DFT results

Within DFT (PBEsol), Sr2CaPd3Si6 (C2/m) (on the lattice of Sr2CaNi3Si6) is found to have a lowest optical phonon frequency at Γ (imaginary shown as negative) of 32.51 cm⁻¹. Within HSE06 with spin–orbit coupling, positive charge carriers (holes) in RbVO2(IO3)2 (P-1) (remark: The holes are so heavy that they may hop rather than move in bands, which the calculation assumes) is found to have a Seebeck coefficient at 600 K and a carrier concentration of 1e+18 cm⁻³ of 782 μV/K, a Seebeck coefficient at 600 K and a carrier concentration of 1e+19 cm⁻³ of 584 μV/K, a Seebeck coefficient at 600 K and a carrier concentration of 1e+20 cm⁻³ of 385 μV/K and a Seebeck coefficient at 600 K and a carrier concentration of 1e+21 cm⁻³ of 186 μV/K. ZrS2 (C2/m) was studied in r2SCAN+rVV10, where its mean atomic volume equals 23 Å3/atom. Within r2SCAN meta-GGA, Y4Ni2AlGe4 (C2/m) is found to have an unscreened plasma energy of the conduction electrons of 2.62 eV, a smallest eigenvalue of the unscreened plasma frequency tensor of 2.21 eV, a lowest bulk plasmon energy of 15.62 eV, an absorptance averaged over the solar spectrum in the opaque limit of 49 %, a T_lum (film thickness 10 nm) of 23 % and a hyperbolic bandwidth of 0.00 eV. Within r2SCAN meta-GGA, Cu3Au-type Ni3In (+2% axial strain along [110] at fixed cross-section) is found to have a lowest optical phonon frequency at Γ (imaginary shown as negative) of 126.5 cm⁻¹. Within r2SCAN meta-GGA, ScZr2Rh (Immm) is found to have a lightness (L*) of 81, an a* of -2, a CIELAB b* (+ yellow, − blue) of 6 and a C*_ab of 6. Within HSE12, Co5PtCu (I4mm) (remark: doubtful: the cells may be in different spin or electronic states, so their differences needn't come from the stated change) is found to have a net magnetic moment μ of 1.5 Bohr magnetons per atom. Within DFT (PBEsol), a V_Al⁰ center (next to 8 Al, 2 Sc and 2 Ti) in ScTiAl6 (P4/mmm) (cell size N_atoms = 32) is found to have a N(E) within ~0.4 eV of E_F of 0.384 states/eV per atom. Within r2SCAN with spin–orbit coupling, HfNiRhPt (Pmmm) is found to have a magnetization due to electron spin of 0.13 T. Within r2SCAN meta-GGA, Hf3Al (P63/mmc) is found to have a bulk modulus B_0 of 113 GPa. amorphous aluminum oxynitride (N/(N+O) = 0.39) was studied in r2SCAN+rVV10 (remark: a learned potential made the glass), where its harmonic c_V at 500 K equals 1.01 kJ/(kg K) and its harmonic c_V at 600 K equals 1.06 kJ/(kg K). Within MACE-MPA-0 (machine-learned potential), WFe3 (Pm-3m) is found to have a lowest optical phonon frequency at Γ (imaginary shown as negative) of 124.2 cm⁻¹. Within r2SCAN meta-GGA, Y2Ag2Au (I4/mmm) is found to have a lightness (L*) of 74, an a* of 4, a CIELAB b* (+ yellow, − blue) of 7 and a C*_ab of 8. Ca3YTe4 (Cmmm) was studied in r2SCAN+rVV10, where its formation enthalpy equals -1.8 eV/atom. Within HSE06 with spin–orbit coupling, conduction electrons in stage-1 RbC8 is found to have a Seebeck coefficient at 600 K and a carrier concentration of 1e+18 cm⁻³ of -11 μV/K, a Seebeck coefficient at 600 K and a carrier concentration of 1e+19 cm⁻³ of -11 μV/K and a Seebeck coefficient at 600 K and a carrier concentration of 1e+20 cm⁻³ of -10 μV/K. Within HSE06 hybrid DFT, a Cu5Sc5O13(211) slab (P1) (top layer O, then O and 2 O, from the bulk band edges) is found to have a surface ionization energy of 6.3 eV. Within r2SCAN+U, YCr8Ti7F48 (P-1) is found to have a formation enthalpy of -3.4 eV/atom. HgC10N2H8Br2 (Cmmm) was studied in r2SCAN+rVV10 shifted to the HSE06 gap, where its photon energy at which the direct absorption coefficient reaches 1 μm⁻¹ equals 3.07 eV, its calculated onset–gap separation (E_onset − E_gap) equals 0.46 eV, its photon energy at which the direct absorption coefficient reaches 10 μm⁻¹ equals 4.39 eV, its absorption coefficient at 589 nm from direct transitions equals 0.00 per μm and its ideal PCE at 0.5 μm absorber thickness (direct transitions only) equals 2.9 %. CaZr4O9 (C2/m) was studied in r2SCAN meta-GGA, where its formation energy relative to the convex hull equals 102 meV per atom, its cohesive energy per atom equals 7.19 eV/atom and its ρ equals 5.24 g/cc. Sc6In2CN (Fm-3m) was studied in DFT-LDA, where its formation enthalpy equals -1.1 eV/atom. Within r2SCAN+rVV10, SrAg2TeSe (P3m1) is found to have a bulk modulus B_0 of 50 GPa. Cd2MgS2Te (P3m1) was studied in PBEsol+D3 (remark: doubtful: the gap is so narrow that the bands may be inverted), where its electron effective mass equals 0.10 mₑ. Within r2SCAN+rVV10, BaMg2Sb2 (P-3m1) is found to have an rms vibrational amplitude of barium along a single axis at T = 0 K of 0.041 angstrom, an rms vibrational amplitude of magnesium along a single axis at T = 0 K of 0.061 angstrom and an rms vibrational amplitude of antimony along a single axis at T = 0 K of 0.040 angstrom. Within r2SCAN meta-GGA, Fr4NaHg3F12 (Im-3m) is found to have a ⟨q_Bader⟩(Fr) of 0.94 e, a ⟨q_Bader⟩(Na) of 0.92 e, a ⟨q_Bader⟩(Hg) of 1.39 e and a ⟨q_Bader⟩(F) of -0.74 e. CdRe2O8 (P-3m1) was studied in HSE06 hybrid DFT, where its average effective mass of holes parallel to the layers from HSE06 equals 3.24 mₑ. Within r2SCAN+rVV10, amorphous O-In (40 at.% In, balance O) (remark: a learned potential made the glass) is found to have a density of 7.04 g/cc. Within r2SCAN meta-GGA, Sr6Au(CN2)2N3 (P2_12_12) is found to have a VB1–VB2 splitting of 0.00 eV. Within r2SCAN+rVV10, GaAsS4 (P21/c) is found to have an absolute value of the nuclear quadrupole coupling constant of arsenic of 7.08 MHz and a frequency of the uppermost As NQR line of 3.68 MHz. Within r2SCAN+rVV10 with HSE06 band edges, the P4_2/nmc Zn3P2(100)/I-42d CuInSe2(110) interface is found to have a valence band offset (Zn3P2 relative to CuInSe2) of 0.375 eV and a conduction band offset (Zn3P2 relative to CuInSe2) of 0.804 eV. Na2Tm2B2TeO10 (P2_1/c) was studied in r2SCAN meta-GGA, where its Pugh's ratio B/G equals 2.21, its longitudinal sound velocity equals 5.64 km s⁻¹, its transverse speed of sound equals 3.00 km s⁻¹, its Debye sound velocity v_D equals 3.35 km s⁻¹, its θ_Debye equals 440 K and its glass limit of κ_lat equals 1.3 W/mK. Li3B5O8(OH)2 (P4_12_12) was studied in r2SCAN meta-GGA, where its m_e* (∥ ab) equals 0.64 mₑ and its effective electron mass in the c direction equals 0.70 mₑ. Cs4LiCa3Br12 (Im-3m) was studied in HSE06 hybrid DFT, where its maximum absolute local magnetic moment on Br (atomic-sphere integration) equals 0.11 Bohr magnetons.